DFT results

rhombohedral AlB₄N₄P [R3m, no. 160], [112̄0], [11̄00] shear strain component = +3.6%; PBEsol; softest optical mode frequency at q = 0 (negative if unstable): 155.3 1/cm
L12 NbRu₃, (111) in-plane biaxial strain of -2.4%, no out-of-plane cell relaxation; PBEsol; softest optical mode frequency at q = 0 (negative if unstable): 159.0 1/cm
tetragonal Nb₃CrMo₄ [P4/mmm, no. 123], fixed Nb₃TiMo₄ cell; HSE06; softest optical mode frequency at q = 0 (negative if unstable): 56.94 1/cm
tetragonal VMnGa [I4mm, no. 107], ε = +1.5% along [001], all other strain components zero; HSE06; softest optical mode frequency at q = 0 (negative if unstable): 189.4 1/cm
trigonal Ge₄Si₃C [P3m1, no. 156]; HSE06; softest optical mode frequency at q = 0 (negative if unstable): 67.13 1/cm
hexagonal TiTaAl [P6₃/mmc, no. 194]; PET-OMAD-S (machine-learned potential); softest optical mode frequency at q = 0 (negative if unstable): 76.30 1/cm
cubic Ba₄As [Pm3̄m, no. 221]; HSE06; softest optical mode frequency at q = 0 (negative if unstable): 33.51 1/cm
trigonal GaAl₅N₆ [P3m1, no. 156]; PBEsol; softest optical mode frequency at q = 0 (negative if unstable): 96.01 1/cm; average lattice thermal conductivity at room temperature: 128.9 W m⁻¹ K⁻¹; in-plane (⊥ c) lattice thermal conductivity at room temperature: 164.5 W m⁻¹ K⁻¹; average lattice thermal conductivity of the isotopically pure crystal at room temperature: 132.7 W m⁻¹ K⁻¹
CaPtSn [P4/nmm]; vdW-DF3-opt2; softest optical mode frequency at q = 0 (negative if unstable): 12.80 1/cm
orthorhombic W₃VCN [Imm2, no. 44], -1.5% (010) biaxial strain; PET-MAD-S 1.6 (machine-learned potential); softest optical mode frequency at q = 0 (negative if unstable): 105.5 1/cm
CdFe2SiP [I4mm]; HISS; softest optical mode frequency at q = 0 (negative if unstable): 119.1 1/cm
cubic Sc₃ZnO [Pm3̄m, no. 221]; LDA; softest optical mode frequency at q = 0 (negative if unstable): 144.8 1/cm
ilmenite-type ZnTiO3 [R-3]; PBEsol; softest optical mode frequency at q = 0 (negative if unstable): 135.2 1/cm; average lattice thermal conductivity at room temperature: 5.846 W m⁻¹ K⁻¹; in-plane (⊥ c) lattice thermal conductivity at room temperature: 6.206 W m⁻¹ K⁻¹; lattice thermal conductivity in the c direction at room temperature: 5.126 W m⁻¹ K⁻¹; average lattice thermal conductivity of the isotopically pure crystal at room temperature: 5.893 W m⁻¹ K⁻¹
rhombohedral CsBrCl₂ [R3̄m, no. 166]; PBEsol; softest optical mode frequency at q = 0 (negative if unstable): 53.24 1/cm; mean high-frequency relative permittivity: 3.443; long-wavelength refractive index n_∞ averaged over polarisation directions: 1.855; optical birefringence (extraordinary minus ordinary): 0.569
trigonal TlMgGaCl₆ [P312, no. 149]; PET-OMat-S (machine-learned potential); softest optical mode frequency at q = 0 (negative if unstable): 35.17 1/cm
rhombohedral ScGa₂Al₂N₅ [R3m, no. 160], -1% (0001) biaxial strain; HSE06; softest optical mode frequency at q = 0 (negative if unstable): 61.79 1/cm
trigonal Ga₇AlS₈ [P3m1, no. 156], uniaxial strain ε = -0.5% along [112̄0]; r²SCAN+D3(BJ); softest optical mode frequency at q = 0 (negative if unstable): 15.30 1/cm
orthorhombic MgHg₄STe₄ [Imm2, no. 44], uniaxial strain ε = -2% along [001]; PBEsol; softest optical mode frequency at q = 0 (negative if unstable): 13.63 1/cm
tetragonal SrCu₂In₂ [I4/mmm, no. 139]; HSE06; softest optical mode frequency at q = 0 (negative if unstable): 81.89 1/cm
orthorhombic Lu₄S₃O₄ [Amm2, no. 38]; r²SCAN+D3(BJ); softest optical mode frequency at q = 0 (negative if unstable): 85.73 1/cm; mean high-frequency relative permittivity: 5.850; long-wavelength refractive index n_∞ averaged over polarisation directions: 2.419
In4GaAs2Sb3 [R3m]; PET-OMat-S (machine-learned potential); softest optical mode frequency at q = 0 (negative if unstable): 24.96 1/cm; average lattice thermal conductivity at room temperature: 7.411 W m⁻¹ K⁻¹; in-plane (⊥ c) lattice thermal conductivity at room temperature: 7.974 W m⁻¹ K⁻¹; average lattice thermal conductivity of the isotopically pure crystal at room temperature: 7.440 W m⁻¹ K⁻¹
rhombohedral Zr₂Se₃ [R3̄, no. 148]; PET-MAD-S 1.6 (machine-learned potential); softest optical mode frequency at q = 0 (negative if unstable): 76.45 1/cm
tetragonal Bi₂O₂Te [I4/mmm, no. 139], +0.8% (110) biaxial strain; MACE-MPA-0 (machine-learned potential); softest optical mode frequency at q = 0 (negative if unstable): 24.65 1/cm
tetragonal RbLiWO₄ [I4̄, no. 82], uniaxial strain ε = -3.6% along [001]; r²SCAN; softest optical mode frequency at q = 0 (negative if unstable): 80.28 1/cm
ThOHI [R-3m]; vdW-DF2; softest optical mode frequency at q = 0 (negative if unstable): 43.89 1/cm
tetragonal Mg₂CdN₂ [I4/mmm, no. 139]; PET-OMat-S (machine-learned potential); softest optical mode frequency at q = 0 (negative if unstable): 103.3 1/cm
SrCa3Rh [Pm-3m]; BEEF-vdW; softest optical mode frequency at q = 0 (negative if unstable): 46.03 1/cm
orthorhombic Hf₃Ni₆Zn₂Ga [Immm, no. 71]; r²SCAN; softest optical mode frequency at q = 0 (negative if unstable): 50.88 1/cm
ZrWCoSi2 [I-4m2], +3% biaxial strain in the (110) plane; r²SCAN; softest optical mode frequency at q = 0 (negative if unstable): 111.1 1/cm
tetragonal AgCuBi [I4mm, no. 107]; PET-OMAD-S (machine-learned potential); softest optical mode frequency at q = 0 (negative if unstable): 50.60 1/cm
tetragonal TaVPd₂Al₂ [P4̄m2, no. 115]; vdW-DF3-opt2; softest optical mode frequency at q = 0 (negative if unstable): 129.0 1/cm
orthorhombic MoIr [Cmmm, no. 65]; MACE-MPA-0 (machine-learned potential); softest optical mode frequency at q = 0 (negative if unstable): -74.08 1/cm